Simulation summary

[r2SCAN+rVV10] SiOSe (P21/c): theoretical electronic band gap = 3.85 eV
[DFT-HSE06] ordered LiBa0.5Sr0.5Sb (Pmn21): theoretical electronic band gap = 1.11 eV
[DFT-r2SCAN] Mn2FeTaO6 (R3): maximum atomic magnetic moment μ_max = 4.03 μ_B, saturation magnetization = 0.52 T, energy by which FM order is favored over the best competing order = -197.2 meV per magnetic atom
[DFT-HSE06] Cs2LiBiF6 (Fm-3m): magnetization M = 0.00 μB/atom
[DFT-r2SCAN] Cr3Ni3SiP2 (P-62m): magnetization M = 1.05 μB/atom
[LAK] KTaO3 (Pm-3m), 15 GPa (remark: doubtful): direction-averaged hole mass m_h (harmonic mean) = 1.425 m_e
[DFT-r2SCAN] ThCl (P4/nmm): maximum atomic magnetic moment μ_max = 0.05 μ_B, saturation magnetization = 0.02 T, abs((N_↑ − N_↓)/(N_↑ + N_↓)) at E_F = 23 %
[PET-OMAD-S (machine-learned potential)] TiPtSiGe (Pm), 1/1 superlattice: cell volume per atom = 15.7 Å³/atom